Simulation summary

formula  space group  theory  result
BaMnSe3  C2/c  r2SCAN+rVV10  elastic constant (C11) 75.1 GPa; elastic constant (C12) 28.9 GPa; elastic constant (C13) 24.0 GPa; elastic constant (C22) 76.3 GPa; elastic constant (C23) 26.9 GPa; elastic constant (C33) 89.7 GPa
Ba2Ge2Sn3  C2/m  r2SCAN  elastic constant (C44) 24.8 GPa; elastic constant (C55) 10.7 GPa; elastic constant (C66) 29.6 GPa; elastic constant (C15) 0.2 GPa; elastic constant (C25) 4.5 GPa; elastic constant (C35) 0.4 GPa
Co3Ti2Y  P4/mmm  r2SCAN  elastic constant (C11) 234 GPa; elastic constant (C12) 66.7 GPa; elastic constant (C13) 65.9 GPa; elastic constant (C33) 265 GPa; elastic constant (C44) 63.4 GPa; elastic constant (C66) 74.8 GPa
Ga3IrSc3Sn2  P-62m  r2SCAN  elastic constant (C11) 144 GPa; elastic constant (C12) 58.7 GPa; elastic constant (C13) 58.1 GPa; elastic constant (C33) 183 GPa; elastic constant (C44) 68.0 GPa
Bi2O3  P21/c  r2SCAN  elastic constant (C44) 37.9 GPa; elastic constant (C55) 28.1 GPa; elastic constant (C66) 28.2 GPa; elastic constant (C15) 2.1 GPa; elastic constant (C25) 3.3 GPa; elastic constant (C35) -3.0 GPa
CGa4N3V8  P-3m1  r2SCAN  elastic constant (C11) 306 GPa; elastic constant (C12) 62.7 GPa; elastic constant (C13) 109 GPa; elastic constant (C33) 208 GPa; elastic constant (C44) 140 GPa; elastic constant (C14) -0.8 GPa
BaGa2IrMg  P4/mmm  r2SCAN  elastic constant (C11) 209 GPa; elastic constant (C12) 18.0 GPa; elastic constant (C13) 14.4 GPa; elastic constant (C33) 160 GPa; elastic constant (C44) 21.7 GPa; elastic constant (C66) 27.3 GPa
Tutton salt Tl2Ni(SO4)2·6H2O  -  r2SCAN+U  elastic constant (C46) 0.5 GPa
FeGa12Ho4  Im-3m  r2SCAN  elastic constant (C11) 162 GPa; elastic constant (C12) 47.1 GPa; elastic constant (C44) 55.2 GPa
ThSn2  Cmcm  r2SCAN  elastic constant (C11) 122 GPa; elastic constant (C12) 59.0 GPa; elastic constant (C13) 65.1 GPa; elastic constant (C22) 88.8 GPa; elastic constant (C23) 51.4 GPa; elastic constant (C33) 140 GPa
LaAgSn2Se4  P2/m  r2SCAN+rVV10  elastic constant (C44) 34.8 GPa; elastic constant (C55) 33.3 GPa; elastic constant (C66) 20.3 GPa; elastic constant (C15) -16.8 GPa; elastic constant (C25) 10.5 GPa; elastic constant (C35) -3.3 GPa
Ba2Pd6SiB  R-3m  r2SCAN  elastic constant (C11) 120 GPa; elastic constant (C12) 85.8 GPa; elastic constant (C13) 95.1 GPa; elastic constant (C33) 136 GPa; elastic constant (C44) 23.0 GPa; elastic constant (C14) -7.3 GPa
YIrSn  Pnma  r2SCAN  elastic constant (C11) 159 GPa; elastic constant (C12) 88.1 GPa; elastic constant (C13) 97.1 GPa; elastic constant (C22) 201 GPa; elastic constant (C23) 123 GPa; elastic constant (C33) 202 GPa
Ag5Al6  C2/m  r2SCAN  elastic constant (C11) 162 GPa; elastic constant (C12) 66.5 GPa; elastic constant (C13) 80.1 GPa; elastic constant (C22) 164 GPa; elastic constant (C23) 79.4 GPa; elastic constant (C33) 140 GPa
ScHfZr2N4  P2/m  r2SCAN  elastic constant (C11) 477 GPa; elastic constant (C12) 130 GPa; elastic constant (C13) 157 GPa; elastic constant (C22) 479 GPa; elastic constant (C23) 158 GPa; elastic constant (C33) 450 GPa
Na(H3PO4)(HSO4)  P21  r2SCAN+rVV10  elastic constant (C44) 19.2 GPa; elastic constant (C55) 16.4 GPa; elastic constant (C66) 27.4 GPa; elastic constant (C15) 0.6 GPa; elastic constant (C25) -9.4 GPa; elastic constant (C35) 0.4 GPa
RuSc3Si3  C2/m  r2SCAN  elastic constant (C46) -1.8 GPa
Ag2BiSbTe4  P2/m  r2SCAN+rVV10  elastic constant (C44) 28.7 GPa; elastic constant (C55) 25.0 GPa; elastic constant (C66) 18.9 GPa; elastic constant (C15) -7.8 GPa; elastic constant (C25) 7.4 GPa; elastic constant (C35) -2.4 GPa
Ag2S5Sr2Zr  C2/m  r2SCAN  elastic constant (C11) 89.8 GPa; elastic constant (C12) 40.9 GPa; elastic constant (C13) 58.1 GPa; elastic constant (C22) 126 GPa; elastic constant (C23) 43.2 GPa; elastic constant (C33) 107 GPa
Hf2Zr3TiN6  C2/m  r2SCAN  elastic constant (C11) 474 GPa; elastic constant (C12) 147 GPa; elastic constant (C13) 185 GPa; elastic constant (C22) 471 GPa; elastic constant (C23) 182 GPa; elastic constant (C33) 442 GPa
Ge2HfSc  Amm2  r2SCAN  elastic constant (C44) 59.9 GPa; elastic constant (C55) 24.7 GPa; elastic constant (C66) 131 GPa
Bi5O12Y3  I-43m  r2SCAN  elastic constant (C11) 140 GPa; elastic constant (C12) 34.9 GPa; elastic constant (C44) 36.4 GPa
Al2MgO6V  P1  r2SCAN+U  elastic constant (C45) -2.5 GPa; elastic constant (C46) -0.7 GPa; elastic constant (C56) -17.3 GPa
InRh4Sn3Sr2  P-4m2  r2SCAN  elastic constant (C11) 134 GPa; elastic constant (C12) 68.3 GPa; elastic constant (C13) 87.6 GPa; elastic constant (C33) 131 GPa; elastic constant (C44) 31.9 GPa; elastic constant (C66) 35.7 GPa